With a learned potential, harmonic, at constant volume, without any electrons' part, on a structure that the potential relaxed and DFT didn't, we obtain for aluminium tetraoxycarbide (Al4CO4) in Cmc2_1 a harmonic heat capacity at 298 K by a learned potential of 140.4 J/(mol K). Calculations on scheelite-type scandium orthovanadate (ScVO4) in I4_1/a with a learned potential, harmonic, at constant volume, on a structure that the potential relaxed and DFT didn't yield a harmonic heat capacity at 298 K by a learned potential of 108.0 J/(mol K).